First-principles data

monoclinic KNiGa₂(PO₄)₃·2H₂O (C2/c, no. 15)
functional: r2SCAN+U
per-axis rms displacement of K atoms from equilibrium at 298 K: 0.221 Å
per-axis rms displacement of Ni atoms from equilibrium at 298 K: 0.086 Å
per-axis rms displacement of Ga atoms from equilibrium at 298 K: 0.073 Å
per-axis rms displacement of H atoms from equilibrium at 298 K: 0.172 Å
per-axis rms displacement of P atoms from equilibrium at 298 K: 0.076 Å
per-axis rms displacement of O atoms from equilibrium at 298 K: 0.104 Å

BiSb (P4/mmm)
functional: r2SCAN+rVV10
V/N: 31.5 Å³/atom

hexagonal Ca₂CuP₃Zn₂ (P6₃/mmc, no. 194), v_{Zn} center, in the growth environment that most promotes this defect
functional: r2SCAN with HSE06 band edges
remark: further charges may be stable
E_form (E_F at midgap): 0.02 eV

monoclinic Cd₂Mg₄S₂SeTe₃ (Cm, no. 8)
functional: r²SCAN
enthalpy of formation: -1.07 eV per atom

Fm-3m MgO(100) on Pm-3m SrTiO3(100)
functional: r2SCAN+rVV10
work of separation W_sep: 1.06 J m-2
minimum distance across the interface: 2.06 Å
interface dipole energy: -1.02 eV

monoclinic ordered LaPtI₀.₅Br₀.₅ (C2/m, no. 12)
functional: rVV10
harmonic average of the effective mass of holes over crystal directions: 0.685 m_0
G_H: 11.12 GPa
Hill-averaged Young's modulus: 29.91 GPa
frequency of the highest optical mode at Γ in the computed cell: 165.8 cm^-1
excess enthalpy over a mechanical mixture of P3̄m1 LaPtI and P3̄m1 LaPtBr: 1.625 meV atom⁻¹
Poisson's ratio ν_H in the Hill approximation: 0.344

tetragonal LaPd₄Zn₈ (I4/mmm, no. 139)
functional: r²SCAN
average net Bader charge per La atom: 1.53 e
average net Bader charge per Pd atom: -0.69 e
average net Bader charge per Zn atom: 0.15 e

orthorhombic Cu₂GeS₂Te₂Zn (Pmn2₁, no. 31), temperature: 600, carriers: electrons, doping: 19
functional: r2SCAN's bands with HSE06's correction to the gap (with spin-orbit coupling)
calculated band gap in the presence of spin-orbit coupling: 1.38 eV

Ba2Ag5Zn3 (P-4m2)
functional: r²SCAN
Ba 5p orbital occupancy per atom: 6.0
E_F-referenced center of mass of the occupied Ba 5p partial DOS: -13.89 eV
Ag 4d orbital occupancy per atom: 9.9
E_F-referenced center of mass of the occupied Ag 4d partial DOS: -4.90 eV
Zn 3d orbital occupancy per atom: 10
E_F-referenced center of mass of the occupied Zn 3d partial DOS: -7.39 eV

cubic F₆NNaRb₂ (Fm3̄m, no. 225)
functional: r2SCAN+D3(BJ)
calculated minimum direct band gap: 3.297 eV

hexagonal ordered Nb₂In₀.₅Ga₀.₅B (P6̄m2, no. 187), Ge_{Ga} center, 1 of 4 replaced
functional: HSE06
density of electronic states g(E) within roughly 0.4 eV on either side of the Fermi level: 0.269 states/eV per atom

monoclinic RhSe₄V₂ (C2/m, no. 12)
functional: r²SCAN
avg. spin mag. moment per V (own + induced): 2.09 μB